First-principles data

In2Ga2AlN5 in C222 by GFN1-xTB (tight binding) → cell volume V 574.4 Å³, number of formula units Z 4
Fe2Mn in Immm by DFT (PBEsol) (remark: not the ground state; doubtful) → cell volume V (Z = 2) 62.01 Å³, volume per atom 10.34 Å³